{"compound": "C14H15BrClN3O3", "space_group": "P-1, triclinic", "method": "r2SCAN+rVV10", "volume [Å³/atom]": 9.9}
{"compound": "PbBiF5", "space_group": "P1, triclinic", "method": "r2SCAN", "mean Bader basin volume (Pb) [Å³]": 20.2, "mean Bader basin volume (Bi) [Å³]": 16.7, "mean Bader basin volume (F) [Å³]": 13.4}
{"compound": "C12H22O4", "space_group": "P-1, triclinic", "method": "r2SCAN+rVV10", "electron density of states mass [m_e]": 3.1, "effective density of conduction states at 300 K [per cm³]": 1.4e+20, "distance to the next conduction band [eV]": 0.26, "hole density of states mass [m_e]": 15, "effective density of valence states at 300 K [per cm³]": 1.5e+21, "distance to the next valence band [eV]": 0.07}
{"compound": "Ti2Bi", "space_group": "I4/mmm, tetragonal", "method": "PBEsol", "lowest optical phonon at the zone centre (negative if imaginary) [cm⁻¹]": 67.62}
{"compound": "VZnSn4", "space_group": "P4/mcc", "method": "r2SCAN", "largest spin moment within a sphere [μB]": 1.64}
{"compound": "CeAl", "space_group": "Pm-3m, cubic", "method": "time-dependent r2SCAN", "main peak of electron energy loss by TDDFT [eV]": 13.5}
{"compound": "HfZr2Pt4Sb4", "space_group": "I-42m, tetragonal", "method": "r2SCAN", "highest phonon frequency [cm-1]": 231, "mean phonon frequency [cm-1]": 141, "Debye temperature of the mean phonon frequency [K]": 270, "widest phonon gap [cm-1]": 10, "zero point energy [meV/atom]": 26.2, "isochoric specific heat at 298 K [J/(g K)]": 0.161}
{"compound": "KAsHf2O6", "space_group": "Amm2", "system": "at 6 GPa", "method": "WC", "hole mass (harmonic mean over directions) [m_e]": 1.786}
{"compound": "hexagonal BaAgP (10-10)/orthorhombic BaZnOS (010) junction", "method": "r2SCAN+rVV10 with HSE06 band edges", "valence offset (film less substrate) [eV]": 2.75, "conduction offset (film less substrate) [eV]": 0.11}
{"compound": "KLi2AsBr6", "space_group": "R-3", "method": "PBEsol", "bulk modulus [GPa]": 13}
{"compound": "Hf2Ni3CuIn2", "space_group": "P3m1, trigonal", "method": "r2SCAN", "field gradient Vzz (Cu) [×10²¹ V/m²]": -3.38, "field gradient's asymmetry (Cu)": 0.00, "quadrupole coupling size (Cu) [MHz]": 18.0, "highest NQR line (Cu) [MHz]": 8.99}
{"compound": "trigonal SnS2 (0001)/trigonal SrSb2O6 (11-20) junction", "method": "r2SCAN+rVV10 with HSE06 band edges", "valence offset (film less substrate) [eV]": 1.56, "conduction offset (film less substrate) [eV]": -1.01}